First-principles data

DFT (r2SCAN) run on Y6C3Se2S (C2/m, no. 12) finished: unit cell volume (Z = 2) = 475.9 Å³, volume per atom = 19.83 Å³
Stillinger-Weber (force field) run on greenockite (cadmium sulfide) finished: unit cell volume = 99.33 Å³, number of formula units Z = 2, volume per atom = 24.83 Å³
BEEF-vdW run on RhAl7 (P4/mmm, no. 123) finished: unit cell volume = 123.8 Å³, number of formula units Z = 1, volume per atom = 15.48 Å³
MACE-MPA-0 (machine-learned potential) run on Ni7Al2Ge2 (P-6m2, no. 187) finished: unit cell volume = 137.3 Å³, number of formula units Z = 1